Calculated properties

TiGa<sub>3</sub>O<sub>6</sub> (No. 146) | PBEsol | unit cell volume (hexagonal axes) 299.1 Å³ | number of formula units Z 3 | volume per atom 9.969 Å³
ScNiIrSi<sub>3</sub> (No. 139) | r2SCAN | unit cell volume 359.8 Å³ | number of atoms in the cell 24 | volume per atom 14.99 Å³
Zr3Ni6P5 (Pmmn) | r2SCAN | unit-cell volume 368.8 Å³ | number of formula units Z 2
Mg<sub>3</sub>Au<sub>3</sub>Ge (No. 166) | r2SCAN | unit-cell volume (hexagonal axes) 405.8 Å³ | number of formula units Z 3 | volume per atom 19.33 Å³
Na<sub>3</sub>AsS<sub>4</sub> (No. 217) | PBEsol+D3 | volume of the unit cell 332.8 Å³ | number of atoms in the cell 16
Fe<sub>6</sub>AlAsN<sub>2</sub> (No. 121) | PBEsol | unit cell volume 200.8 Å³ | number of formula units Z 2
Li<sub>2</sub>In<sub>4</sub>Bi<sub>2</sub>SeS<sub>3</sub> (No. 5) | PBEsol | volume of the unit cell 656.3 Å³ | number of formula units Z 2
CaZnP (No. 12) | HSE06 | volume of the conventional unit cell (Z = 4) 257.2 Å³
Pb<sub>2</sub>O<sub>3</sub> (No. 14) | MACE-MPA-0 (machine-learned potential) | unit cell volume (Z = 4) 327.9 Å³ | volume per atom 16.40 Å³
Nb<sub>2</sub>I<sub>5</sub>Br<sub>3</sub> (No. 1) | r2SCAN+D4 | cell volume V 348.7 Å³ | number of formula units Z 1 | volume per atom 34.87 Å³
InZrCu4 (F-43m) | MS0 | volume of the conventional unit cell (Z = 4) 343.4 Å³
Ca<sub>6</sub>AgGa (No. 139) | r2SCAN | volume of the conventional unit cell (16 atoms) 536.5 Å³
Ba2TiSnO6 (P4/mmm) | PBEsol | volume of the conventional unit cell (Z = 1) 132.6 Å³
LaCuGe (No. 194) | PBEsol | unit-cell volume (Z = 2) 127.3 Å³
ZnIn<sub>2</sub>SnO<sub>6</sub> (No. 146) | MACE-MPA-0 (machine-learned potential) | volume of the conventional unit cell (hexagonal axes) 375.2 Å³ | number of formula units Z 3
NiGe<sub>2</sub> (No. 225) | HSE06 | unit cell volume (Z = 4) 183.2 Å³
CaPdSn (Pnma) | r2SCAN | cell volume 271.9 Å³ | number of atoms in the cell 12
C<sub>11</sub>H<sub>9</sub>N<sub>3</sub>O (No. 2) | r2SCAN+rVV10 | cell volume (48 atoms) 436.8 Å³
GaSn<sub>2</sub>N (No. 194) | PET-OMAD-S (machine-learned potential) | unit cell volume 149.7 Å³ | number of atoms in the cell 8 | volume per atom 18.71 Å³
ScGe<sub>3</sub> (No. 63) | MACE-MPA-0 (machine-learned potential) | unit-cell volume 300.8 Å³ | number of atoms in the cell 16 | volume per atom 18.80 Å³
NaSbTe<sub>2</sub> (No. 43) | r2SCAN | unit cell volume 1052 Å³ | number of formula units Z 8
Bi<sub>2</sub>Ti<sub>4</sub>O<sub>11</sub> (No. 12) | r2SCAN | unit cell volume 414.8 Å³ | number of atoms in the cell 34 | volume per atom 12.20 Å³
CdMg5S3Te3 (P3m1) | PET-OMAD-S (machine-learned potential) | volume of the conventional unit cell (Z = 1) 332.7 Å³ | volume per atom 27.72 Å³
In6GaAlN6As2 (Cm, #8) | SevenNet-0 (machine-learned potential) | unit-cell volume (32 atoms) 557.9 Å³ | volume per atom 17.43 Å³
ordered HgS<sub>0.5</sub>Se<sub>0.5</sub> (No. 115) | r2SCAN | cell volume (4 atoms) 112.1 Å³
Y<sub>2</sub>Ni<sub>4</sub>Ge<sub>3</sub>Sb (No. 115) | r2SCAN | volume of the conventional unit cell (Z = 1) 166.3 Å³
RhPb (No. 191) | r2SCAN | volume of the conventional unit cell (6 atoms) 126.5 Å³
Cd<sub>5</sub>S<sub>3</sub>Se<sub>2</sub> (No. 71) | HSE06 | volume of the unit cell 427.7 Å³ | number of formula units Z 2
Ru<sub>2</sub>Ir<sub>2</sub>PtB<sub>5</sub> (No. 44) | r2SCAN | unit cell volume (Z = 2) 212.0 Å³
MgTi<sub>2</sub>Ga<sub>2</sub> (No. 127) | r2SCAN | volume of the unit cell (10 atoms) 168.5 Å³
MnRh<sub>3</sub>Sb<sub>4</sub> (No. 11) | r2SCAN+rVV10 | cell volume V (16 atoms) 317.1 Å³ | volume per atom 19.82 Å³
Fe<sub>3</sub>Pd<sub>4</sub>Ni<sub>2</sub> (No. 12) | EAM (force field) | cell volume V (18 atoms) 235.2 Å³